Calculated properties

CoMg5 (C2/m, #12) was studied in DFT (r2SCAN), where its enthalpy of formation equals 0.09 eV per atom. Ba2Br3I3Pb (P-62c, #190) was studied in PET-OMAD-S (machine-learned potential), where its enthalpy of formation equals -1.74 eV per atom. C16H16Se2 (P21/c, #14) was studied in r2SCAN+rVV10, where its enthalpy of formation equals 0.00 eV per atom. Within r2SCAN+U, Ba2O6PaPu (P21/c, #14) is found to have an enthalpy of formation of -3.60 eV per atom. In2O11Si4 (P-1, #2) was studied in r2SCAN+D3(BJ), where its enthalpy of formation equals -2.48 eV per atom. Within r2SCAN+rVV10, Ba3SrBi2S (Immm) is found to have an enthalpy of formation of -1.47 eV per atom. MoRu3 (Pmmn, #59) was studied in DFT (LDA) (remark: doubtful: it includes the strain energy of another functional's geometry), where its enthalpy of formation equals -0.03 eV per atom. Within DFT (r2SCAN), Fe2HfP2 (P21/m, #11) is found to have an enthalpy of formation of -0.67 eV per atom.